First-principles data

| compound | space group | method | remark | net spin moment [μB per atom] |
|---|---|---|---|---|
| Sr2MgGe2O7 | P-421m, tetragonal | r²SCAN | - | 0.00 |
| BaPt2O5 | Fmmm, orthorhombic | r²SCAN | - | 0.00 |
| VNi5 | C2/m, monoclinic | r²SCAN | the magnetic order is undecided | 0.09 |
| Si3As16 | I-42d, tetragonal | r²SCAN | - | 0.00 |
| MnInO3 | P63cm, hexagonal | r2SCAN+U | - | 0.27 |
| Cr3O5 | C2/c, monoclinic | r2SCAN+U | - | 1.00 |
| Fe2GeS4 | Pnma | r²SCAN | - | 0.00 |
| Ni2Pd3Cu4 | C2/m | r²SCAN | - | 0.00 |